Calculated properties

Calculations on electrons in barium telluride (Ba2Te3) [No. 2] with HSE06+SOC yield a peak thermoelectric power factor per relaxation time at room temperature of 16 ×10¹⁰ W/(m K² s), a peak thermoelectric power factor per relaxation time at 600 K of 48 ×10¹⁰ W/(m K² s) and a peak thermoelectric power factor per relaxation time at 900 K of 84 ×10¹⁰ W/(m K² s).

Calculations on electrons in orthorhombic perovskite lanthanum gallate with HSE06+SOC yield a peak thermoelectric power factor per relaxation time at room temperature of 3.7 ×10¹⁰ W/(m K² s), a peak thermoelectric power factor per relaxation time at 600 K of 9.1 ×10¹⁰ W/(m K² s) and a peak thermoelectric power factor per relaxation time at 900 K of 23 ×10¹⁰ W/(m K² s).

With r2SCAN+SOC, we obtain for holes in silver tin fluoride (Ag2SnF6) [No. 136] (remark: The undoped crystal's own electrons and holes change the coefficient by 10 μV/K or more up to 10¹⁸ per cm³ at 900 K, and the second set's often at heavier doping and lower temperature too. Those values hang on the gap, and on giving electrons and holes the same relaxation time. r2SCAN usually makes a gap too narrow. HSE06 gives these bands a gap of 3.17 eV; The holes are so heavy that they may hop rather than move in bands, which the calculation assumes) a peak thermoelectric power factor per relaxation time at room temperature of 14 ×10¹⁰ W/(m K² s), a peak thermoelectric power factor per relaxation time at 600 K of 14 ×10¹⁰ W/(m K² s) and a peak thermoelectric power factor per relaxation time at 900 K of 12 ×10¹⁰ W/(m K² s).

Calculations on electrons in calcium magnesium oxide (Ca3MgO4) [No. 47] with HSE06+SOC yield a peak relaxation-time-normalized power factor at room temperature with S at least 100 μV K⁻¹ in absolute value of 7.2 ×10¹⁰ W/(m K² s) and a peak relaxation-time-normalized power factor at 600 K with S at least 100 μV K⁻¹ in absolute value of 30 ×10¹⁰ W/(m K² s).

With HSE06+SOC, we obtain for holes in Sc2(SO4)3 [R-3c] a peak thermoelectric power factor per relaxation time at room temperature of 4.7 ×10¹⁰ W/(m K² s), a peak thermoelectric power factor per relaxation time at 600 K of 7.4 ×10¹⁰ W/(m K² s) and a peak thermoelectric power factor per relaxation time at 900 K of 8.7 ×10¹⁰ W/(m K² s).

With r2SCAN+SOC, we obtain for holes in SrRh2Se4O12 [No. 10] a peak thermoelectric power factor per relaxation time at room temperature of 10 ×10¹⁰ W/(m K² s), a peak thermoelectric power factor per relaxation time at 600 K of 15 ×10¹⁰ W/(m K² s) and a peak thermoelectric power factor per relaxation time at 900 K of 18 ×10¹⁰ W/(m K² s).

Calculations on holes in cuprous oxide [No. 63] with HSE06+SOC yield a peak thermoelectric power factor per relaxation time at room temperature of 33 ×10¹⁰ W/(m K² s), a peak thermoelectric power factor per relaxation time at 600 K of 68 ×10¹⁰ W/(m K² s) and a peak thermoelectric power factor per relaxation time at 900 K of 89 ×10¹⁰ W/(m K² s).

Calculations on electrons in Cd4Te3Se [No. 25] with r2SCAN+SOC yield a peak thermoelectric power factor per relaxation time at room temperature of 1.1 ×10¹⁰ W/(m K² s), a peak thermoelectric power factor per relaxation time at 600 K of 3.1 ×10¹⁰ W/(m K² s) and a peak thermoelectric power factor per relaxation time at 900 K of 5.7 ×10¹⁰ W/(m K² s).

Calculations on electrons in bismuth aluminum selenide (BiAl2Se4) [No. 126] with HSE06+SOC yield a peak thermoelectric power factor per relaxation time at room temperature of 7.1 ×10¹⁰ W/(m K² s), a peak thermoelectric power factor per relaxation time at 600 K of 8.1 ×10¹⁰ W/(m K² s) and a peak thermoelectric power factor per relaxation time at 900 K of 6.9 ×10¹⁰ W/(m K² s).

With r2SCAN+SOC, we obtain for holes in Zn2SeS [R3m] a peak thermoelectric power factor per relaxation time at room temperature of 6.6 ×10¹⁰ W/(m K² s), a peak thermoelectric power factor per relaxation time at 600 K of 22 ×10¹⁰ W/(m K² s) and a peak thermoelectric power factor per relaxation time at 900 K of 45 ×10¹⁰ W/(m K² s).

Calculations on electrons in potassium strontium chromium oxide (K2SrCr2O8) [No. 166] with r2SCAN+SOC yield a peak thermoelectric power factor per relaxation time at room temperature of 13 ×10¹⁰ W/(m K² s), a peak thermoelectric power factor per relaxation time at 600 K of 15 ×10¹⁰ W/(m K² s) and a peak thermoelectric power factor per relaxation time at 900 K of 14 ×10¹⁰ W/(m K² s).

Calculations on holes in lithium zinc tin sulfide (Li2ZnSnS4) [No. 7] with r2SCAN+SOC yield a peak thermoelectric power factor per relaxation time at room temperature of 11 ×10¹⁰ W/(m K² s), a peak thermoelectric power factor per relaxation time at 600 K of 26 ×10¹⁰ W/(m K² s) and a peak thermoelectric power factor per relaxation time at 900 K of 34 ×10¹⁰ W/(m K² s).

Calculations on electrons in HoP [Fm-3m] with r2SCAN+SOC (remark: The undoped crystal's own electrons and holes change the coefficient by 10 μV/K or more up to 10²⁰ per cm³ at 300 K, up to 10²⁰ at 600 K and up to 10²¹ at 900 K, and the second set's often at heavier doping and lower temperature too. Those values hang on the overlap, and on giving electrons and holes the same relaxation time. r2SCAN can close a real gap. In the DFT code and without spin-orbit coupling, HSE06 gives these bands no gap) yield a peak thermoelectric power factor per relaxation time at room temperature of 2.1 ×10¹⁰ W/(m K² s), a peak thermoelectric power factor per relaxation time at 600 K of 7.8 ×10¹⁰ W/(m K² s) and a peak thermoelectric power factor per relaxation time at 900 K of 16 ×10¹⁰ W/(m K² s).

Calculations on holes in barium lanthanum copper selenide (BaLaCuSe3) [No. 63] with r2SCAN+SOC yield a peak thermoelectric power factor per relaxation time at room temperature of 6.0 ×10¹⁰ W/(m K² s), a peak thermoelectric power factor per relaxation time at 600 K of 16 ×10¹⁰ W/(m K² s) and a peak thermoelectric power factor per relaxation time at 900 K of 26 ×10¹⁰ W/(m K² s).

Calculations on electrons in holmium arsenate [No. 141] with HSE06 yield a peak thermoelectric power factor per relaxation time at room temperature of 2.7 ×10¹⁰ W/(m K² s), a peak thermoelectric power factor per relaxation time at 600 K of 7.5 ×10¹⁰ W/(m K² s) and a peak thermoelectric power factor per relaxation time at 900 K of 13 ×10¹⁰ W/(m K² s).

Calculations on holes in half-Heusler TiIrSb [F-43m] with HSE06+SOC yield a peak thermoelectric power factor per relaxation time at room temperature of 11 ×10¹⁰ W/(m K² s), a peak thermoelectric power factor per relaxation time at 600 K of 40 ×10¹⁰ W/(m K² s) and a peak thermoelectric power factor per relaxation time at 900 K of 78 ×10¹⁰ W/(m K² s).